Calculated properties

We ran r²SCAN on Cr3NiSb4 [#164] and found that its L* (CIELAB colour) is 76, its a* value is -3, its CIELAB b* (+ yellow, − blue) is 4 and its chroma in the CIE L*a*b* colour space is 5.
When MoCrGa [I4mm] is calculated with r²SCAN, the L* (CIELAB colour) is 79, the a* value is 0.00, the CIELAB b* (+ yellow, − blue) is 3 and the chroma in the CIE L*a*b* colour space is 3.
We ran r²SCAN on Ca2Ir4InSn3 [P-4m2] and found that its L* (CIELAB colour) is 80, its a* value is -2, its CIELAB b* (+ yellow, − blue) is 6 and its chroma in the CIE L*a*b* colour space is 6.
We ran r²SCAN on UBC [Cmcm] and found that its L* (CIELAB colour) is 76, its a* value is 1, its CIELAB b* (+ yellow, − blue) is 10 and its chroma in the CIE L*a*b* colour space is 10.
When LuPb2 [#139] is calculated with r²SCAN, the L* (CIELAB colour) is 88, the a* value is -1, the CIELAB b* (+ yellow, − blue) is 5 and the chroma in the CIE L*a*b* colour space is 5.
We ran r²SCAN on La2Ir4SnSi3 [P-4m2] and found that its L* (CIELAB colour) is 75, its a* value is -1, its CIELAB b* (+ yellow, − blue) is 4 and its chroma in the CIE L*a*b* colour space is 5.
We ran r²SCAN on Cu12Ga3Al [#123] and found that its L* (CIELAB colour) is 82, its a* value is 3, its CIELAB b* (+ yellow, − blue) is 2 and its chroma in the CIE L*a*b* colour space is 4.
When Sc5InGa4 [#123] is calculated with r²SCAN, the L* (CIELAB colour) is 80, the a* value is 0.00, the CIELAB b* (+ yellow, − blue) is 1 and the chroma in the CIE L*a*b* colour space is 1.
We ran r2SCAN+rVV10 on Ta2WSeS5 [#8] and found that its L* (CIELAB colour) is 59, its a* value is 0.00, its CIELAB b* (+ yellow, − blue) is -10 and its chroma in the CIE L*a*b* colour space is 10.
We ran r²SCAN on Y2HfInN [#123] and found that its L* (CIELAB colour) is 78, its a* value is -1, its CIELAB b* (+ yellow, − blue) is 1 and its chroma in the CIE L*a*b* colour space is 2.
We ran r²SCAN on Ni4BiSb12 [Im-3] and found that its L* (CIELAB colour) is 83, its a* value is 0.00, its CIELAB b* (+ yellow, − blue) is -1 and its chroma in the CIE L*a*b* colour space is 1.
When CoGaAl2 [#63] is calculated with r²SCAN, the L* (CIELAB colour) is 79.
We ran r²SCAN on WNi6Ir [#69] and found that its L* (CIELAB colour) is 85, its a* value is -1, its CIELAB b* (+ yellow, − blue) is 2 and its chroma in the CIE L*a*b* colour space is 2.
When Ca2Al3Si4 [#36] is calculated with r²SCAN, the L* (CIELAB colour) is 84, the a* value is -1, the CIELAB b* (+ yellow, − blue) is 0.00 and the chroma in the CIE L*a*b* colour space is 1.
When Cr3P [#223] is calculated with r²SCAN, the L* (CIELAB colour) is 83, the a* value is -1, the CIELAB b* (+ yellow, − blue) is -2 and the chroma in the CIE L*a*b* colour space is 2.
We ran r²SCAN on Mg4Rh3 [#139] and found that its L* (CIELAB colour) is 78, its a* value is 1, its CIELAB b* (+ yellow, − blue) is 5 and its chroma in the CIE L*a*b* colour space is 5.